{"formula": "AmO8RbW2", "sg": "C2/c", "xc": "r2SCAN meta-GGA", "modulus of the Am atomic spin moment with SO coupling [Bohr magnetons]": 5.24}
{"formula": "MnO8Sb2Sn", "sg": "Cmmm", "xc": "r2SCAN+U", "modulus of the Mn atomic spin moment with SO coupling [Bohr magnetons]": 4.18}
{"formula": "Cr3Na3Se8Ta", "sg": "R-3m", "xc": "r2SCAN meta-GGA", "modulus of the Cr atomic spin moment with SO coupling [Bohr magnetons]": 3.06, "modulus of the Ta atomic spin moment with SO coupling [Bohr magnetons]": 0.46, "total spin moment M_spin with spin–orbit coupling (SOC) [μB per formula unit]": 9.97}
{"formula": "Bi3Ca2O2Sc4", "sg": "I4/mmm", "xc": "r2SCAN meta-GGA", "modulus of the Sc atomic spin moment with SO coupling [Bohr magnetons]": 0.21}
{"formula": "Br6CsSrU", "sg": "P-31c", "xc": "r2SCAN+U", "modulus of the U atomic spin moment with SO coupling [Bohr magnetons]": 2.68, "total spin moment M_spin with spin–orbit coupling (SOC) [μB per formula unit]": 2.90}
{"formula": "Fr5O2PdSe", "sg": "P4/mmm", "xc": "r2SCAN+rVV10", "modulus of the Pd atomic spin moment with SO coupling [Bohr magnetons]": 0.40, "modulus of the O atomic spin moment with SO coupling [Bohr magnetons]": 0.25, "total spin moment M_spin with spin–orbit coupling (SOC) [μB per formula unit]": 0.98}
{"formula": "MnO5Sr2Tl", "sg": "P4/mmm", "xc": "r2SCAN+U", "modulus of the Mn atomic spin moment with SO coupling [Bohr magnetons]": 3.13}
{"formula": "FeO16P4Sb3", "sg": "Pm", "xc": "r2SCAN+U", "modulus of the Fe atomic spin moment with SO coupling [Bohr magnetons]": 3.90}
{"formula": "CoNbPtV", "sg": "Pmmm", "xc": "r2SCAN meta-GGA", "modulus of the V atomic spin moment with SO coupling [Bohr magnetons]": 1.06, "modulus of the Co atomic spin moment with SO coupling [Bohr magnetons]": 1.34}
{"formula": "Cm4Se7S", "sg": "P1", "xc": "r2SCAN meta-GGA", "Cm spin moment magnitude (with SOC) [Bohr magnetons]": 6.60}
{"formula": "BiPd9Pt2", "sg": "P4/mmm", "xc": "r2SCAN meta-GGA", "modulus of the Pt atomic spin moment with SO coupling [Bohr magnetons]": 0.14, "total spin moment M_spin with spin–orbit coupling (SOC) [μB per formula unit]": 0.96}
{"formula": "CoGaIrZr", "sg": "F-43m", "xc": "r2SCAN meta-GGA", "modulus of the Co atomic spin moment with SO coupling [Bohr magnetons]": 1.52}
{"formula": "K3CmO3", "sg": "Imma", "xc": "r2SCAN meta-GGA", "Cm spin moment magnitude (with SOC) [Bohr magnetons]": 5.88}
{"formula": "Ac3NpRb3Se8", "sg": "R-3m", "xc": "r2SCAN+rVV10", "modulus of the Np atomic spin moment with SO coupling [Bohr magnetons]": 2.91}
{"formula": "NiRh2Pt", "sg": "I4/mmm", "xc": "r2SCAN meta-GGA", "modulus of the Ni atomic spin moment with SO coupling [Bohr magnetons]": 0.99, "modulus of the Rh atomic spin moment with SO coupling [Bohr magnetons]": 0.55, "modulus of the Pt atomic spin moment with SO coupling [Bohr magnetons]": 0.27, "total spin moment M_spin with spin–orbit coupling (SOC) [μB per formula unit]": 2.25}
{"formula": "FePt", "sg": "C2/m", "xc": "r2SCAN meta-GGA", "modulus of the Fe atomic spin moment with SO coupling [Bohr magnetons]": 3.24, "modulus of the Pt atomic spin moment with SO coupling [Bohr magnetons]": 0.38, "total spin moment M_spin with spin–orbit coupling (SOC) [μB per formula unit]": 3.49}
{"formula": "Ni3VSb2(PO4)6", "sg": "R3", "xc": "r2SCAN+U", "modulus of the Ni atomic spin moment with SO coupling [Bohr magnetons]": 1.72}
{"formula": "VNi6Pt2", "sg": "C2/m", "xc": "r2SCAN meta-GGA", "modulus of the V atomic spin moment with SO coupling [Bohr magnetons]": 0.42, "modulus of the Ni atomic spin moment with SO coupling [Bohr magnetons]": 0.65, "total spin moment M_spin with spin–orbit coupling (SOC) [μB per formula unit]": 3.34}
{"formula": "Ti6Fe5Ir", "sg": "Cmmm", "xc": "r2SCAN meta-GGA", "modulus of the Ti atomic spin moment with SO coupling [Bohr magnetons]": 0.62, "total spin moment M_spin with spin–orbit coupling (SOC) [μB per formula unit]": 1.51}
{"formula": "F6NiPb", "sg": "R-3", "xc": "r2SCAN+U", "modulus of the Ni atomic spin moment with SO coupling [Bohr magnetons]": 1.74}
{"formula": "KLi3Pa2Se6", "sg": "C2/m", "xc": "r2SCAN+rVV10", "modulus of the Pa atomic spin moment with SO coupling [Bohr magnetons]": 0.85}
{"formula": "CrK2NpTe4", "sg": "P2/m", "xc": "r2SCAN+rVV10", "modulus of the Cr atomic spin moment with SO coupling [Bohr magnetons]": 3.47, "modulus of the Np atomic spin moment with SO coupling [Bohr magnetons]": 3.58, "total spin moment M_spin with spin–orbit coupling (SOC) [μB per formula unit]": 6.89}
{"formula": "GeIrMn", "sg": "Pnma", "xc": "r2SCAN meta-GGA", "modulus of the Mn atomic spin moment with SO coupling [Bohr magnetons]": 3.96, "total spin moment M_spin with spin–orbit coupling (SOC) [μB per formula unit]": 4.01}
{"formula": "Co2FeIr", "sg": "Fm-3m", "xc": "r2SCAN meta-GGA", "modulus of the Fe atomic spin moment with SO coupling [Bohr magnetons]": 3.13, "modulus of the Co atomic spin moment with SO coupling [Bohr magnetons]": 2.12, "modulus of the Ir atomic spin moment with SO coupling [Bohr magnetons]": 0.91, "total spin moment M_spin with spin–orbit coupling (SOC) [μB per formula unit]": 8.00}